Computed values

Q: What does DFT-r2SCAN give for TiNi6Al (P4/mmm, No. 123)?
A: The magnetic moment per atom is 0.07 μB/atom.

Q: What does DFT-r2SCAN give for AlTi2O5 (Cmcm, No. 63)?
A: The magnetic moment per atom is 0.12 μB/atom.

Task: estimate the r2SCAN+U result for Ca2CoAlO5 (P1, No. 1).
Answer: magnetic moment per atom 0.33 μB/atom

Q: What does DFT-r2SCAN give for LaNb3O9 (C2/m, No. 12)?
A: The magnetic moment per atom is 0.00 μB/atom.

Task: estimate the r2SCAN+rVV10 result for Nb7S12F (P31m).
Answer: magnetic moment per atom 0.00 μB/atom

Task: estimate the DFT-r2SCAN result for RuCo4 (I4/m).
Answer: magnetic moment per atom 1.69 μB/atom

Task: estimate the r2SCAN+rVV10 result for GeSi3C4 (P-43m, No. 215).
Answer: magnetic moment per atom 0.00 μB/atom

Q: What does DFT (LDA) give for the (311) surface of Ni (Fm-3m) (11.5 Å film)?
A: The magnetic moment per atom is 0.64 μB/atom.

Q: What does OFR2 give for CrNi5 (Cmmm, No. 65) (on the lattice of WNi5)?
A: The magnetic moment per atom is 0.67 μB/atom.

Task: estimate the DFT-r2SCAN result for GdScSi (I4/mmm, No. 139).
Answer: magnetic moment per atom 2.69 μB/atom

Task: estimate the DFT-r2SCAN result for YNiRhSn (F-43m).
Answer: magnetic moment per atom 0.00 μB/atom

Q: What does DFT-r2SCAN give for Cu2MgSiSe2S2 (C2)?
A: The magnetic moment per atom is 0.00 μB/atom.

Task: estimate the DFT-r2SCAN result for Fe6RhPt (P4/mmm, No. 123).
Answer: magnetic moment per atom 2.39 μB/atom

Q: What does DFT-r2SCAN give for Ta2MnPd9 (I4/mmm, No. 139) (+1.2% uniaxial strain along [100]) (remark: not the ground state)?
A: The magnetic moment per atom is 0.42 μB/atom.

Q: What does DFT-PBEsol give for Pt3Bi4Te2 (P21, No. 4)?
A: The magnetic moment per atom is 0.00 μB/atom.

Task: estimate the r2SCAN+rVV10 result for ZnRuF7 (Cmmm, No. 65) (remark: the magnetic order is undecided).
Answer: magnetic moment per atom 0.17 μB/atom